Computed values

[r2SCAN+rVV10] Ni₂AsSe₂ (P6₃/mmc): magnetic moment = 0.0 μB per atom
[GGA-PBEsol] TiMnCo₄ (F4̄3m), +3% biaxial strain in the (001) plane, other dimensions held: magnetic moment = 1.4 μB per atom
[r2SCAN0] Ba₁₅Hf₁₆SnO₄₈ (I4mm): magnetic moment = 0.0 μB per atom
[r2SCAN+rVV10] Ba₂AgScO₄ (P4/mmm): magnetic moment = 0.0 μB per atom
[r²SCAN] Hf₂Cr₄Al₃C₃ (C2/c): magnetic moment = 0.0 μB per atom
[r2SCAN+U] NpO2 (Fm-3m): magnetic moment = 1.0 μB per atom
[r2SCAN+rVV10] Sn3O5Te (P21): magnetic moment = 0.0 μB per atom
[r²SCAN] GdNi₃PdIn (R3m): magnetic moment = 1.1 μB per atom